Q: What does PET-OMat-S (machine-learned potential) give for In3Ga3As4Sb2 (space group P3m1, trigonal)?
A: The cell volume is 346.6 Å³ and the number of atoms in the cell is 12.

Task: estimate the r2SCAN result for Na4TiS4 (space group P-421c, tetragonal).
Answer: volume of the unit cell 411.5 Å³ and number of formula units Z 2

Q: What does r2SCAN give for ScLi4Sn (space group F-43m, cubic)?
A: The unit-cell volume is 432.0 Å³ and the number of atoms in the cell is 24.

Task: estimate the rVV10 result for Nb2CSe2 (space group P-3m1, trigonal).
Answer: conventional cell volume 89.28 Å³ and number of formula units Z 1

Task: estimate the SevenNet-l3i5 (machine-learned potential) result for La2ScGaO6 (space group C2/m, monoclinic).
Answer: volume of the unit cell 256.9 Å³ and number of formula units Z 2

Q: What does PET-OMat-S (machine-learned potential) give for tetragonal SiS2?
A: The unit cell volume (Z = 4) is 279.1 Å³.

Q: What does r2SCAN give for CaPt3Ge (space group P4/nmm)?
A: The unit cell volume is 184.2 Å³ and the number of formula units Z is 2.

Q: What does r2SCANh give for MgHgSi2P4 (space group I-4)?
A: The cell volume is 333.6 Å³ and the number of formula units Z is 2.